InAlPSb (R3m); DFT-r2SCAN; unit-cell volume (hexagonal axes, 12 atoms) 327.6 Å³; volume per atom 27.30 Å³
FeB-type YPt (Pnma, No. 62); DFT-r2SCAN; unit-cell volume (8 atoms) 176.5 Å³
VTa2 (I4/mmm); vdW-DF3-opt1; unit-cell volume 96.94 Å³; number of atoms in the cell 6; volume per atom 16.16 Å³
CaMnF6 (C2/m); DFT-HSE06; unit-cell volume 254.1 Å³; number of formula units Z 2